When MgZnTe2 (space group I-42d) (+0.5% biaxial strain in the (110) plane) is calculated with GGA-PBEsol, the volume is 30.7 Å³/atom. We ran r²SCANh on Mg15ZnC8 (space group F-43m) and found that its density is 2.79 g/cm³ and its energy above competing phases is 193 meV/atom.